Computed values

| compound | symmetry | theory | magnetic moment [μB/formula unit] |
|---|---|---|---|
| SnSe2 | P-3c1 | optB86b-vdW | 0.00 |